{"compound": "C30H24N6", "space_group": "P-1", "method": "r2SCAN+rVV10 shifted to the HSE06 gap", "calculated onset above band gap [eV]": 0.03, "onset of direct absorption at 10 per μm [eV]": 2.59, "direct absorption at 589 nm [per μm]": 0.00, "efficiency of an ideal solar cell 0.5 μm thick by direct absorption [%]": 10.4}
{"compound": "LiAgGa2Te4", "space_group": "I-4", "method": "r2SCAN+rVV10 shifted to the HSE06 gap", "calculated onset above band gap [eV]": 0.12, "onset of direct absorption at 10 per μm [eV]": 2.60, "direct absorption at 589 nm [per μm]": 1.1, "efficiency of an ideal solar cell 0.5 μm thick by direct absorption [%]": 20.2}
{"compound": "monoclinic Ti2Pt2SnSi", "space_group": "Pm", "method": "r2SCAN shifted to the HSE06 gap", "calculated onset above band gap [eV]": 0.47, "onset of direct absorption at 10 per μm [eV]": 2.26, "direct absorption at 589 nm [per μm]": 4.2, "efficiency of an ideal solar cell 0.5 μm thick by direct absorption [%]": 18.9}
{"compound": "monoclinic LiSm2IrO6", "space_group": "P21/c", "method": "r2SCAN shifted to the HSE06 gap", "remark": "4f levels left out", "calculated onset above band gap [eV]": 0.08, "onset of direct absorption at 10 per μm [eV]": 1.66, "direct absorption at 589 nm [per μm]": 17, "efficiency of an ideal solar cell 0.5 μm thick by direct absorption [%]": 27.1}